Calculated properties

r²SCAN run on YAu8Zn2 (C2/m, no. 12) finished: unit cell volume (22 atoms) = 389.6 Å³